r2SCAN predicts that SrSc2Ni3 (space group P4/mmm, #123) has an interband ε2 (3 eV) of 9.6 and an interband ε2 (5 eV) of 7.7. r2SCAN gives Pd4AuGa (space group Cmmm) an interband ε2 (0.5 eV) of 76, an interband ε2 (0.75 eV) of 64, an interband ε2 (1 eV) of 39, an interband ε2 (1.25 eV) of 30, an interband ε2 (1.5 eV) of 25 and an interband ε2 (2 eV) of 14. r2SCAN predicts that Sr2AgAu4Zn3 (space group P-4m2, #115) has an interband ε2 (0.5 eV) of 70, an interband ε2 (0.75 eV) of 36, an interband ε2 (1 eV) of 35, an interband ε2 (1.25 eV) of 29, an interband ε2 (1.5 eV) of 23 and an interband ε2 (2 eV) of 14. r2SCAN gives ScPd7 (space group Fm-3m, #225) an interband ε2 (0.5 eV) of 103, an interband ε2 (0.75 eV) of 73, an interband ε2 (1 eV) of 50, an interband ε2 (1.25 eV) of 27, an interband ε2 (1.5 eV) of 20 and an interband ε2 (2 eV) of 16.